Simulation summary

NaNiIO6 [P312] by r2SCAN -> largest Pockels coefficient 0.93 pm/V, largest n3r 13.3 pm/V, largest n3r over the permittivity along the field 1.28 pm/V
SnHPO3 [#9] by r2SCAN and r2SCAN+rVV10 -> largest Pockels coefficient 6.81 pm/V, largest n3r 41.9 pm/V, largest n3r over the permittivity along the field 4.36 pm/V
InAl3Te4 [P63mc] by r2SCAN and r2SCAN+rVV10 -> largest Pockels coefficient 1.79 pm/V, largest n3r 28.0 pm/V, largest n3r over the permittivity along the field 4.25 pm/V
Cu2SiSe2S [#36] by r2SCAN -> largest Pockels coefficient 2.08 pm/V, largest n3r 59.1 pm/V, largest n3r over the permittivity along the field 5.55 pm/V
Ba3Sn2 [#96] by r2SCAN -> largest Pockels coefficient 0.73 pm/V, largest n3r 59.3 pm/V, largest n3r over the permittivity along the field 2.11 pm/V
ordered Sn0.5Ge0.5O2 [#109] by r2SCAN -> largest Pockels coefficient 0.21 pm/V, largest n3r 1.88 pm/V, largest n3r over the permittivity along the field 0.19 pm/V
Zn2AlO2N [Cmc21] by r2SCAN -> largest Pockels coefficient 1.64 pm/V, largest n3r 14.0 pm/V, largest n3r over the permittivity along the field 1.38 pm/V
CaLaGa3S7 [#4] by r2SCAN -> largest Pockels coefficient 1.76 pm/V, largest n3r 21.5 pm/V, largest n3r over the permittivity along the field 1.59 pm/V
ordered ZnSn0.5Si0.5N2 [#82] by r2SCAN -> largest Pockels coefficient 0.80 pm/V, largest n3r 10.9 pm/V, largest n3r over the permittivity along the field 1.03 pm/V
LuGaO3 [#185] by r2SCAN -> largest Pockels coefficient 0.83 pm/V, largest n3r 6.63 pm/V, largest n3r over the permittivity along the field 0.56 pm/V
SrAg2SiSe2S2 [#5] by r2SCAN -> largest Pockels coefficient 3.23 pm/V, largest n3r 49.6 pm/V, largest n3r over the permittivity along the field 3.34 pm/V
BaB2S4 [#9] by r2SCAN -> largest Pockels coefficient 3.66 pm/V, largest n3r 37.5 pm/V, largest n3r over the permittivity along the field 4.27 pm/V
Ti2NiRuSb2 [#122] by r2SCAN -> largest Pockels coefficient 1.38 pm/V, largest n3r 121 pm/V, largest n3r over the permittivity along the field 4.11 pm/V
Mg3BiSb [#156] by r2SCAN and r2SCAN+rVV10 -> largest Pockels coefficient 0.22 pm/V, largest n3r 10.0 pm/V, largest n3r over the permittivity along the field 0.38 pm/V
Ag2HgGeS4 [#7] by r2SCAN -> largest Pockels coefficient 8.60 pm/V, largest n3r 178 pm/V, largest n3r over the permittivity along the field 13.7 pm/V
CaAlSiN3 [P21] by r2SCAN -> largest Pockels coefficient 0.87 pm/V, largest n3r 7.98 pm/V, largest n3r over the permittivity along the field 0.72 pm/V
RhTaO4 [#109] by r2SCAN -> largest Pockels coefficient 2.74 pm/V, largest n3r 55.5 pm/V, largest n3r over the permittivity along the field 2.82 pm/V
Cu2WSe4 [I-42m] by r2SCAN and r2SCAN+rVV10 -> largest Pockels coefficient 3.81 pm/V, largest n3r 72.0 pm/V, largest n3r over the permittivity along the field 9.62 pm/V
Rb2TeSe2 [Cmc21] by r2SCAN and r2SCAN+rVV10 -> largest Pockels coefficient 54.9 pm/V, largest n3r 1180 pm/V, largest n3r over the permittivity along the field 101 pm/V